According to r2SCAN meta-GGA, RuSb2O6 (space group P42/mnm, tetragonal) has a unit cell volume (Z = 2) of 209.7 Å³.

At the r2SCAN meta-GGA level, NiFe4Ti5 (space group P4/mmm, tetragonal) shows a unit cell volume (Z = 1) of 131.2 Å³.

According to HSE06 hybrid DFT, Al2ZnSe4 (space group P-42m, tetragonal) has a unit cell volume (7 atoms) of 168.0 Å³.

At the r2SCAN meta-GGA level, Ni7Fe (space group Fm-3m, cubic) shows a unit cell volume (32 atoms) of 341.8 Å³ and a volume per atom of 10.68 Å³.

According to optB88-vdW, Cd3STe2 (space group Cm, monoclinic) has a unit cell volume (24 atoms) of 785.9 Å³.

According to HSE06 hybrid DFT, Pb4PdPt (space group P4/mmm, tetragonal) has a unit cell volume of 153.2 Å³ and a number of formula units Z of 1.

According to LAK, hexagonal Laves phase Os2Y has a unit cell volume (Z = 4) of 221.2 Å³.

At the PET-MAD-S 1.6 (machine-learned potential) level, Ti4As4Te3Se (space group C2) shows a unit cell volume of 479.9 Å³ and a number of formula units Z of 2.

According to Stillinger-Weber (force field), ZnCd2Hg2Se2Te3 (space group Cm) has a unit cell volume (20 atoms) of 606.2 Å³ and a volume per atom of 30.31 Å³.

According to MACE-MPA-0 (machine-learned potential), In2TeSe (space group P4mm, tetragonal) has a unit cell volume of 116.4 Å³, a number of formula units Z of 1 and a volume per atom of 29.10 Å³.

According to GGA-PBEsol, Dy2O2Se (space group P-3m1) has a unit cell volume of 84.12 Å³ and a number of atoms in the cell of 5.

According to PET-OMat-S (machine-learned potential), ZnMg2N2 (space group P-3m1) has a unit cell volume of 58.13 Å³ and a number of atoms in the cell of 5.